Calculated properties

Q: What does r2SCAN+rVV10 give for AsBeHRb₂ in P2₁/m?
A: The shortest Be–H bond length is 1.48 angstrom, the shortest Be–As bond length is 2.22 angstrom and the shortest Rb–H bond length is 2.90 angstrom.

Q: What does r²SCAN give for HfMgZn₃ in Cmcm?
A: The unsigned quadrupole coupling constant (QCC) of Hf is 2460 MHz and the highest nuclear quadrupole resonance frequency of hafnium is 527 MHz.

Q: What does r2SCAN+rVV10 give for an AgMg (110) coating on Fe2P-type Pd₂Si (112̄1)?
A: The work of separation W_sep is 2.34 J m-2, the work of adhesion (capped at twice the metal surface energy) is 2.18 J m-2, the equilibrium wetting angle θ_eq is 0 degrees and the vertical distance across the interface is 2.09 angstrom.

Task: estimate the r²SCAN result for La2NiRh in P21/m.
Answer: imaginary part of the interband dielectric function at 3 eV 16 and imaginary part of the interband dielectric function at 5 eV 6.5

Task: estimate the r²SCAN result for Mn₈Nb₃Zr in Cm.
Answer: DOS at E_F 0.77 per eV per atom

Task: estimate the r2SCAN with HSE06 band edges result for a phosphorus atom occupying a sulfur lattice site (P_S) in Cu₄S₁₆Zr₇ in R3m (site 9b at 0.17 0.83 0.26, in the growth that favours it most).
Answer: formation energy with the Fermi level at midgap 1.35 eV

Task: estimate the r²SCAN result for CePt4P2 in Pnma.
Answer: N_5d(E_F) of Ce in states/(eV·Ce atom) 0.29, N_4f(E_F) of Ce in states/(eV·Ce atom) 1.10, N_5d(E_F) of Pt in states/(eV·Pt atom) 0.27 and N_3p(E_F) of P in states/(eV·P atom) 0.25

Q: What does r²SCAN give for Ca3Al2As4 in Pnnm (at 300 K)?
A: The lattice contribution to the thermal conductivity parallel to a is 2.6 W/(m·K), the κ_lat (b axis) is 2.8 W/(m·K) and the c-axis lattice thermal conductivity is 7.2 W/(m·K).

Task: estimate the r²SCAN result for BiCa₂O₄ in Pbam (remark: has imaginary modes; without LO-TO splitting).
Answer: highest phonon wavenumber at q = 0 (without LO–TO splitting) 496 1/cm

Q: What does HSE06 with spin–orbit coupling give for the interface of AlGaN (Al fraction 0.25) with In₀.₃₁₂₅Al₀.₆₂₅Ga₀.₀₆₂₅N, (101̄0) orientation, at the in-plane lattice constant of GaN?
A: The conduction-band edge of In₀.₃₁₂₅Al₀.₆₂₅Ga₀.₀₆₂₅N above that of Al₀.₂₅Ga₀.₇₅N is -0.472 eV, the computed bandgap of Al₀.₂₅Ga₀.₇₅N is 3.620 eV and the computed bandgap of In₀.₃₁₂₅Al₀.₆₂₅Ga₀.₀₆₂₅N is 3.008 eV.

Q: What does r2SCAN+rVV10 give for BaAgSb in P63/mmc?
A: The root-mean-square displacement of barium along the c axis at 298 K is 0.102 angstrom, the root-mean-square displacement of barium perpendicular to the c axis at 298 K is 0.105 angstrom, the root-mean-square displacement of silver along the c axis at 298 K is 0.139 angstrom, the root-mean-square displacement of silver perpendicular to the c axis at 298 K is 0.104 angstrom, the root-mean-square displacement of antimony along the c axis at 298 K is 0.125 angstrom and the root-mean-square displacement of antimony perpendicular to the c axis at 298 K is 0.086 angstrom.

Q: What does r²SCAN give for B₂NbRh₅Sc₂ in P4/mbm?
A: The volume-normalised absorption cross-section of a small spherical particle in water over 400–700 nm is 10 μm²/μm³ and the volume-normalised absorption cross-section of a small spherical particle in water over 700–1350 nm is 4.8 μm²/μm³.